DFT results

MnSnGeO6 [P42nm] (evaluated at temperature T = 300 K) was studied in r2SCAN+U, where its median free path (heat carriers) equals 89 nm, its median speed (heat carriers) equals 4.1 km/s and its median lifetime (heat carriers) equals 18 ps.

MgZnSe2 [P3m1] (evaluated at temperature T = 300 K) was studied in r2SCAN+rVV10, where its median free path (heat carriers) equals 74 nm, its median speed (heat carriers) equals 2.0 km/s and its median lifetime (heat carriers) equals 37 ps.

Within r2SCAN+U, CoSnTeO6 [P-31c] (evaluated at temperature T = 300 K) is found to have a median free path (heat carriers) of 44 nm, a median speed (heat carriers) of 3.1 km/s and a median lifetime (heat carriers) of 12 ps.

Within r2SCAN+rVV10, Tl2PbHfS4 [C2/c] (evaluated at temperature T = 300 K) is found to have a median free path (heat carriers) of 21 nm, a median speed (heat carriers) of 1.4 km/s and a median lifetime (heat carriers) of 14 ps.

Within r2SCAN+rVV10, SrSnSe3 [Pnma] (evaluated at temperature T = 300 K) is found to have a median free path (heat carriers) of 11 nm, a median speed (heat carriers) of 1.9 km/s and a median lifetime (heat carriers) of 5.9 ps.

Within r2SCAN meta-GGA, CuMgRhF6 [P42nm] (evaluated at temperature T = 300 K) is found to have a median free path (heat carriers) of 17 nm, a median speed (heat carriers) of 2.4 km/s and a median lifetime (heat carriers) of 5.6 ps.

Fe2Pt2O7 [Fd-3m] (at 300 K) was studied in r2SCAN+U, where its median free path (heat carriers) equals 66 nm, its median speed (heat carriers) equals 3.7 km/s and its median lifetime (heat carriers) equals 19 ps.

BaAgScTe3 [Cmcm] (evaluated at temperature T = 300 K) was studied in r2SCAN+rVV10, where its median free path (heat carriers) equals 18 nm, its median speed (heat carriers) equals 1.6 km/s and its median lifetime (heat carriers) equals 11 ps.

Within r2SCAN meta-GGA, Nd2HgO4 [C2/m] (evaluated at temperature T = 600 K) is found to have a median free path (heat carriers) of 34 nm, a median speed (heat carriers) of 2.2 km/s and a median lifetime (heat carriers) of 15 ps.

Within r2SCAN+rVV10, PtGeS4 [C2/m] (at 300 K) is found to have a median free path (heat carriers) of 92 nm, a median speed (heat carriers) of 3.2 km/s and a median lifetime (heat carriers) of 25 ps.

Zr5Si4 [P41212] (at 600 K) was studied in r2SCAN meta-GGA, where its median free path (heat carriers) equals 39 nm, its median speed (heat carriers) equals 3.7 km/s and its median lifetime (heat carriers) equals 10 ps.

Ge3O4 [Pbam] (at 600 K) was studied in r2SCAN meta-GGA, where its median free path (heat carriers) equals 15 nm, its median speed (heat carriers) equals 2.9 km/s and its median lifetime (heat carriers) equals 5.2 ps.

BaSrRhO3 [C2/m] (at 300 K) was studied in r2SCAN meta-GGA, where its median free path (heat carriers) equals 32 nm, its median speed (heat carriers) equals 2.6 km/s and its median lifetime (heat carriers) equals 11 ps.

Within r2SCAN meta-GGA, CuHg2BSe4 [I-4] (evaluated at temperature T = 300 K) is found to have a median free path (heat carriers) of 26 nm, a median speed (heat carriers) of 1.5 km/s and a median lifetime (heat carriers) of 13 ps.

Within r2SCAN meta-GGA, SrSiN2 [P21/c] (evaluated at temperature T = 600 K) is found to have a median free path (heat carriers) of 1.8 nm, a median speed (heat carriers) of 2.8 km/s and a median lifetime (heat carriers) of 0.96 ps.

Within r2SCAN meta-GGA, BaAu2O4 [I41/a] (evaluated at temperature T = 600 K) is found to have a median free path (heat carriers) of 37 nm, a median speed (heat carriers) of 2.1 km/s and a median lifetime (heat carriers) of 15 ps.

BiScS3 [P21/m] (evaluated at temperature T = 300 K) was studied in r2SCAN+rVV10, where its median free path (heat carriers) equals 28 nm, its median speed (heat carriers) equals 2.1 km/s and its median lifetime (heat carriers) equals 15 ps.

monoclinic K2AgF4 (evaluated at temperature T = 300 K) was studied in r2SCAN meta-GGA, where its median free path (heat carriers) equals 7.5 nm, its median speed (heat carriers) equals 1.9 km/s and its median lifetime (heat carriers) equals 3.6 ps.

Within r2SCAN meta-GGA, Sr4GaTaO8 [Cmmm] (evaluated at temperature T = 300 K) is found to have a median free path (heat carriers) of 11 nm, a median speed (heat carriers) of 3.0 km/s and a median lifetime (heat carriers) of 3.9 ps.

Within r2SCAN meta-GGA, SrCaF4 [R-3m] (evaluated at temperature T = 300 K) is found to have a median free path (heat carriers) of 16 nm, a median speed (heat carriers) of 3.0 km/s and a median lifetime (heat carriers) of 4.7 ps.

Na2Cu3Ge4O12 [P-1] (evaluated at temperature T = 600 K) was studied in r2SCAN meta-GGA, where its median free path (heat carriers) equals 6.0 nm, its median speed (heat carriers) equals 2.4 km/s and its median lifetime (heat carriers) equals 2.3 ps.

Cu2Cr3SnS8 [R-3m] (evaluated at temperature T = 600 K) was studied in r2SCAN meta-GGA, where its median free path (heat carriers) equals 110 nm, its median speed (heat carriers) equals 2.9 km/s and its median lifetime (heat carriers) equals 31 ps.

NiCr2GeO6 [R3] (evaluated at temperature T = 600 K) was studied in r2SCAN+U, where its median free path (heat carriers) equals 40 nm, its median speed (heat carriers) equals 4.3 km/s and its median lifetime (heat carriers) equals 7.8 ps.

Mg2InCr3S8 [R-3m] (evaluated at temperature T = 600 K) was studied in r2SCAN meta-GGA, where its median free path (heat carriers) equals 54 nm, its median speed (heat carriers) equals 3.0 km/s and its median lifetime (heat carriers) equals 18 ps.

Within r2SCAN meta-GGA, Li4Ga3Si3O12Br [P-43n] (at 600 K) is found to have a median free path (heat carriers) of 40 nm, a median speed (heat carriers) of 2.9 km/s and a median lifetime (heat carriers) of 12 ps.

ZnCoP2O7 [P21/c] (evaluated at temperature T = 300 K) was studied in r2SCAN+U, where its median free path (heat carriers) equals 26 nm, its median speed (heat carriers) equals 3.2 km/s and its median lifetime (heat carriers) equals 6.5 ps.

GaVF6 [R-3] (evaluated at temperature T = 300 K) was studied in r2SCAN+U, where its median free path (heat carriers) equals 21 nm, its median speed (heat carriers) equals 3.4 km/s and its median lifetime (heat carriers) equals 6.1 ps.

Nd3MnGaS7 [P63] (evaluated at temperature T = 600 K) was studied in r2SCAN meta-GGA, where its median free path (heat carriers) equals 23 nm, its median speed (heat carriers) equals 2.4 km/s and its median lifetime (heat carriers) equals 7.2 ps.

CuWO4 [P-1] (at 600 K) was studied in r2SCAN meta-GGA, where its median free path (heat carriers) equals 17 nm, its median speed (heat carriers) equals 2.5 km/s and its median lifetime (heat carriers) equals 6.2 ps.

MnPdTeO6 [P-31c] (evaluated at temperature T = 600 K) was studied in r2SCAN+U, where its median free path (heat carriers) equals 19 nm, its median speed (heat carriers) equals 3.0 km/s and its median lifetime (heat carriers) equals 6.2 ps.

CaAu2O4 [I41/a] (at 600 K) was studied in r2SCAN meta-GGA, where its median free path (heat carriers) equals 31 nm, its median speed (heat carriers) equals 2.5 km/s and its median lifetime (heat carriers) equals 12 ps.

Ca2ZnPN [P21/m] (evaluated at temperature T = 300 K) was studied in r2SCAN meta-GGA, where its median free path (heat carriers) equals 32 nm, its median speed (heat carriers) equals 3.2 km/s and its median lifetime (heat carriers) equals 9.6 ps.